DFT results

At the r²SCAN level, BaAu2Cd3(311) surface (C2/m, No. 12) shows a surface energy of 0.5 J m-2. According to HSE06, CoNi2Ga3 (P4/mmm, No. 123) (P = 4 GPa) has a lowest optical-branch frequency at the BZ center (negative for an imaginary mode) of 110.9 cm-1. According to r²SCAN, TaPtAl (P63/mmc, No. 194) (remark: without scattering by electrons; metallic, and in good metals electrons carry most of the heat; the lattice part leaves out scattering by electrons, so may be too high) has a lattice thermal conductivity along the a axis at 300 K from the Boltzmann transport equation with r2SCAN of 9.24 W/m-K, a lattice thermal conductivity along the b axis at 300 K (BTE, r2SCAN) of 9.24 W/m-K, a c-axis lattice thermal conductivity at 300 K from the Boltzmann transport equation with r2SCAN of 10.67 W/m-K, a r2SCAN-BTE orientationally averaged lattice thermal conductivity at 300 K in the isotopically pure limit of 9.74 W/m-K and a largest eigenvalue of κ_lat (r2SCAN, phonon BTE, T = 300 K) of 10.67 W/m-K. At the r2SCAN with HSE06 band edges level, N on Zn's site in Sr2ZnN2 (I4/mmm) (in the growth that favours it most) (remark: further charges may be stable) shows an E_f(q = +2, EF = E_VBM) of 0.40 eV and an E_f(q = +1, EF = E_VBM) of 0.85 eV. According to HSE06+D3, PbS2 (lead(IV) sulfide) (P63mc, No. 186) has a calculated band gap of 0.7 eV. At the r²SCAN level, Ag3In2 (P-3m1, No. 164) shows a ΔEf of 0.0 eV per atom. According to PBEsol, Pd2InAl (P63/mmc, No. 194) has a lowest optical-branch frequency at the BZ center (negative for an imaginary mode) of 69.93 cm-1, an ab-plane electron-phonon resistivity at 300 K of 6.180 micro-ohm cm, a ρc (phonon-limited, 300 K) of 10.87 micro-ohm cm, an electron-phonon coupling parameter of 0.261 and an electronic mean free path at T = 300 K of 15.79 nm. According to r²SCAN, Co2SbTe (P-6m2, No. 187) has a TC of 576 K, a molecular-field ordering temperature of 744 K, a Curie-Weiss temperature θCW of 744 K and a magnon bandwidth of 673 meV.